First-principles data

Crystal; Symmetry; Case; Theory; Remark; Result
sodium tetrafluoroantimonate; P21/c; -; r²SCAN+rVV10 shifted to the HSE06 gap; -; "index of refraction at 589 nm along a principal axis tilted 47° from a 1.57; 589 nm refractive index for polarization 39° off the c-axis 1.64; n (E ∥ b, λ = 589 nm) 1.66"
Rb3NbO4; I4/mmm; -; DFT-r2SCAN; -; "modulus of rigidity (Hill average) 30.98 GPa; Young's modulus (Voigt–Reuss–Hill average) 79.80 GPa; elastic stiffness coefficient c11 126.9 GPa; elastic stiffness coefficient c12 52.46 GPa; elastic stiffness coefficient c13 35.12 GPa"
Fr2Li3GaO4; Ibam; -; DFT-HSE06; -; "calculated direct gap Eg^dir 4.81 eV; calculated Eg (with SOC) 4.72 eV; calculated Eg^dir (with SOC) 4.72 eV"
VMnCo4Ge2; I41/amd; -; DFT-PBEsol; -; "electron-phonon resistivity at 300 K along the direction of highest conductivity 162.07 μΩ-cm; mean spin polarisation of the phonon-limited current 100 %; magnitude of the mean spin polarization P of the phonon-limited conductivity 100 %; largest phonon-limited transport spin polarisation along any direction 100 %"
Ag2CdSiTe3Se; Cm; -; DFT-HSE06; -; heat of formation -0.32 eV per atom
LaP3O9; C2221; electrons; HSE06 + SOC; -; "Seebeck coefficient (1e+18 cm⁻³ doping, 600 K) -503 uV/K; Seebeck coefficient (1e+19 cm⁻³ doping, 600 K) -306 uV/K; Seebeck coefficient (1e+20 cm⁻³ doping, 600 K) -129 uV/K; Seebeck coefficient (1e+21 cm⁻³ doping, 600 K) -28 uV/K"
CdGaAsS; R3m; sulfur monovacancy (V_S); r²SCAN with HSE06 band edges; -; "E_ZPL (hole capture, initial charge +1) 0.70 eV; average vibrational quantum for hole capture by a center of charge +1 10 meV; classical hole capture barrier (q = +1) 0.01 eV"
Na(NH3)I; P21/m; -; r²SCAN+rVV10 shifted to the HSE06 gap; -; "589 nm refractive index for polarization 28° off the c-axis 1.71; n (E ∥ b, λ = 589 nm) 1.74; index of refraction at 589 nm along a principal axis tilted 41° from a 1.75"
Ag3SbS4; I-42m; -; DFT-r2SCAN; -; "average atomic basin volume of silver from Bader analysis 22.5 Å3; average atomic basin volume of antimony from Bader analysis 19.8 Å3; average atomic basin volume of sulfur from Bader analysis 26.7 Å3"
YSc3(BO3)4; P-1; p-type transport; HSE06 + SOC; -; "Seebeck coefficient (1e+18 cm⁻³ doping, 300 K) 730 uV/K; Seebeck coefficient (1e+19 cm⁻³ doping, 300 K) 532 uV/K; Seebeck coefficient (1e+20 cm⁻³ doping, 300 K) 338 uV/K; Seebeck coefficient (1e+21 cm⁻³ doping, 300 K) 162 uV/K"
Tl4AgGaTe4; C2; -; DFT-HSE06; -; "calculated direct gap Eg^dir 1.58 eV; calculated Eg (with SOC) 0.89 eV"
Ba3Ag2P4; C2/m; -; r²SCAN+rVV10; -; "wavelength of the reflectance dip 610 nm; dip reflectance 32 %"
Li2Ga2S3Te; C2; -; DFT-HSE06; -; heat of formation -1.02 eV per atom
Sr5Ge4; Pnma; -; DFT-r2SCAN; -; "magnetization 0.066 T; DOS spin polarization at EF -10 %"
CsAg5Cl8; P-1; -; r²SCAN+rVV10 shifted to the HSE06 gap; -; "calculated absorption onset relative to the band gap 0.18 eV; direct optical absorption onset E_onset at 10 μm⁻¹ 0.51 eV; ideal PCE at 0.5 μm absorber thickness (direct transitions only) 5.8 %"
C12H16O3; P-1; -; r²SCAN+rVV10; -; energy separation between the two highest valence bands 0.01 eV
trigonal Sm2O2Se (01-11) on a cubic GaAs (110) substrate; -; -; r²SCAN+rVV10; -; "ideal work of separation (W_sep) 0.710 J/m^2; minimum interfacial distance 2.00 angstrom; interface dipole Δ -1.16 eV"
C13H17BrCl2N2OPtS; P-1; -; r²SCAN+rVV10; -; "energy above the hull (EAH) 239 meV/atom; E_coh per atom 4.53 eV per atom; ρ_calc 2.39 g/cm^3; SOC-corrected formation energy -0.171 eV per atom"
FeTa4Se8; P63/mmc; -; DFT-r2SCAN; -; heat of formation -0.88 eV per atom
ordered ZnS0.25Se0.75; P3m1; -1% (0001) biaxial strain; GW (G0W0@HSE06); -; calculated band gap 3.05 eV
SrMoSbO6; P-31c; evaluated at temperature T = 300 K; r²SCAN+U; -; "cubic-to-harmonic force ratio in percent at classical thermal displacements 15; percentage contribution of four-phonon processes to the scattering of heat-carrying phonons 4; percentage contribution of tunneling to thermal conductivity 11"
Ca2NiIrO6; P21/c; -; r²SCAN+U; -; "mh* along b 2.8 m_0; m* of holes at 5° from the normal to (001) 3.7 m_0; hole effective mass at 5 degrees from the crystallographic a direction 4.2 m_0"
SmBi3S6; P21/m; -; r²SCAN+rVV10; -; average electron effective mass 0.88 m_0
Ti3NbN4; Pm-3m; -; DFT-r2SCAN; -; median phonon energy weighted by contribution to the resistivity at 77 K 17 meV
In6Bi(10-11) slab; R-3; outermost layer In, subsurface In and In; DFT-r2SCAN; -; surface energy per unit area 0.37 J/m^2
Sr2Al2SiO7; P21; holes; r²SCAN + SOC; The holes are so heavy that they may hop rather than move in bands, which the calculation assumes; "maximum power factor per unit relaxation time (PF/τ) at 300 K 8.7 ×10¹⁰ W/(m K² s); maximum power factor per unit relaxation time (PF/τ) at 600 K 9.6 ×10¹⁰ W/(m K² s); maximum power factor per unit relaxation time (PF/τ) at 900 K 9.3 ×10¹⁰ W/(m K² s)"
C28H28Br2Cd2N4O10; P-1; -; DFT-HSE06; -; "calculated direct gap Eg^dir 3.93 eV; calculated Eg (with SOC) 3.91 eV"
Cs3Fe2F9; P63/mmc; -; r²SCAN+U shifted to the HSE06 gap; -; "direct optical absorption onset E_onset at 1 μm⁻¹ 6.09 eV; calculated absorption onset relative to the band gap 0.78 eV; direct optical absorption onset E_onset at 10 μm⁻¹ 6.15 eV; 589 nm absorption coefficient due to k-conserving transitions 0.00 per μm; ideal PCE at 0.5 μm absorber thickness (direct transitions only) 0.0 %"
CaAs2S4; P1; -; r²SCAN+rVV10 and r²SCAN; -; "largest squared electromechanical coupling factor for thickness-shear vibration 5.2 %; maximum effective transverse piezoelectric stress constant of a clamped thin film 1.22 C/m²; (e31,f²/ε)_max 4.5 GPa"
cobalt diphosphide; P21/c; -; DFT-r2SCAN; -; energy separation between the two highest valence bands 0.45 eV
CeMnSe3; Pnma; -; DFT-r2SCAN; -; volume 23.6 Å³/atom
NaP15; P-1; selenium atom occupying a phosphorus lattice site (Se_P), Wyckoff 2i, at 0.11 0.91 0.35 in direct coordinates; r²SCAN+rVV10 with HSE06 band edges; -; free-to-bound emission linewidth at 300 K (hole capture in charge state 0) 0.40 eV